Calculated properties

r²SCAN+U+rVV10 run on monoclinic KMgMnCl6 in C2/c, No. 15, at 300 K finished: phonon thermal conductivity = 0.85 W/m·K, isotopically pure lattice thermal conductivity = 0.85 W/m·K, lattice thermal conductivity κL for 100 nm grains = 0.79 W/m·K, thermal diffusivity of the lattice = 0.58 mm²/s, volumetric heat capacity at constant volume = 1.47 MJ/(m³ K), anharmonic phonon line width in % of frequency (heat-capacity-weighted average) = 6.6
HSE run on ZrRuSn in P-62m, on the lattice of ZrRuAl finished: net magnetization = 0.1 μ_B/atom
r²SCAN+SOC run on monoclinic In2Te2Se in Cc, No. 9 finished: Seebeck coefficient S of the undoped material at 600 K = -596 uV/K, Seebeck coefficient S of the undoped material at 900 K = -420 uV/K
r²SCAN with HSE06 band edges run on monoclinic Zr5Ti7O24 in Pc, No. 7, Ti monovacancy, site 2a at 0.35 0.08 0.75 finished: number of unpaired electrons in the +4 charge state = 0.00, number of unpaired electrons in the +3 charge state = 1, number of unpaired electrons in the +2 charge state = 0.00, number of unpaired electrons in the +1 charge state = 1, number of unpaired electrons in the 0 charge state = 0.00, number of unpaired electrons in the -4 charge state = 0.00
r²SCAN run on delta-Ni3Sb, neutral Sb monovacancy, Sb-rich (remark: ends as Ni on Sb's site beside a vacancy of Ni) finished: defect formation energy without geometry optimisation = 2.99 eV
r²SCAN run on Nb4N5 deposited on GaN(10-10) finished: γ_int = 1.68 J m-2
r²SCAN run on orthorhombic SmNi4Si in Cmmm, No. 65 finished: C11 = 246 GPa, C12 = 99.3 GPa, C13 = 115 GPa, C22 = 268 GPa, C23 = 120 GPa, C33 = 304 GPa
r²SCAN+U run on LiMnF4 in P21/c finished: electron DOS effective mass = 6.8 mₑ, effective DOS Nc (T = 300 K) = 4.5e+20 per cm³, energy of the next same-spin conduction band above the lowest conduction band = 0.00 eV, separation between the spin-up and spin-down conduction band minima = 1.82 eV, mh* = 2.9 mₑ, m*_DOS,h = 2.2 mₑ
derived from AMSET without the carriers' screening of phonons (r²SCAN's bands fitted to HSE06's, with spin-orbit coupling), and from the phonons' Boltzmann equation (r²SCAN+rVV10) run on monoclinic AgGaTeS in Cc, No. 9 finished: ZT_max (p-type, T = 600 K, κph scaled from 300 K) = 0.52
r²SCAN run on tetragonal BaCoRuAs2 in I-4m2, No. 119 finished: Ba 5p orbital occupancy per atom = 6.0, occupied Ba 5p band center relative to the Fermi level = -14.34 eV, Co 3d orbital occupancy per atom = 8.0, occupied Co 3d band center relative to the Fermi level = -1.76 eV, Ru 4d orbital occupancy per atom = 7.5, occupied Ru 4d band center relative to the Fermi level = -2.97 eV
HSE06 with r²SCAN's spin-orbit shift run on monolayer Bi2Se3 stacked on monolayer GaS finished: calculated energy gap of GaS = 3.30 eV
r²SCAN+SOC run on triclinic ZnInGaSe2S2 in P1, No. 1, electron transport finished: peak thermoelectric power factor per relaxation time at 300 K = 1.8 ×10¹⁰ W/(m K² s), peak thermoelectric power factor per relaxation time at 600 K = 4.9 ×10¹⁰ W/(m K² s), peak thermoelectric power factor per relaxation time at 900 K = 10 ×10¹⁰ W/(m K² s)